Computed values

In7Bi3 (space group Cmmm)
functional: r²SCAN+rVV10
conventional cell volume: 564.6 Å³
number of atoms in the cell: 20

Sn5Se3Te2 (space group Immm)
functional: PET-OMat-S (machine-learned potential)
cell volume (20 atoms): 596.1 Å³

C11H12CuMoN2O9P2 (space group P-1)
functional: r²SCAN+rVV10
volume of the conventional unit cell (76 atoms): 762.3 Å³

C21H13BF2N2S (space group P-1)
functional: r²SCAN+rVV10
cell volume V (Z = 2): 802.4 Å³

Rb2Pt3Tl5 (space group R-3m)
functional: r2SCAN
cell volume V (hexagonal axes, 30 atoms): 877.2 Å³

ScGe2InSeS4 (space group Cm)
functional: r2SCAN
volume of the unit cell (18 atoms): 400.8 Å³
volume per atom: 22.27 Å³

TeSePtS6 (space group Cm)
functional: rVV10
unit cell volume (Z = 2): 408.1 Å³
volume per atom: 22.67 Å³

BaSr3Se3Te (space group Immm)
functional: PET-OMAD-S (machine-learned potential)
unit cell volume: 528.2 Å³
number of formula units Z: 2
volume per atom: 33.01 Å³

Hf4Co7Ge6 (space group Im-3m)
functional: PBEsol
volume of the conventional unit cell: 463.6 Å³
number of atoms in the cell: 34

K3Ag3As2 (space group R-3m)
functional: MACE-MPA-0 (machine-learned potential)
cell volume (hexagonal axes, 24 atoms): 686.6 Å³

BaMgPdZn2 (space group Imm2)
functional: r2SCAN
unit cell volume: 227.5 Å³
number of formula units Z: 2

CaGeTe2 (space group P4/mmm)
functional: HSE06
volume of the conventional unit cell (Z = 1): 118.8 Å³

AgAlSiSe4 (space group I-4)
functional: r²SCAN+rVV10
unit-cell volume (Z = 2): 349.3 Å³

Ba3LaSbSe3 (space group P4/mmm)
functional: r²SCAN+rVV10
cell volume V (Z = 1): 285.9 Å³

Y2MoN2O2 (space group P-6m2)
functional: PBEsol
unit-cell volume (7 atoms): 93.36 Å³
volume per atom: 13.34 Å³

LaAgO (space group P4/nmm)
functional: WC
unit cell volume (6 atoms): 123.2 Å³
volume per atom: 20.54 Å³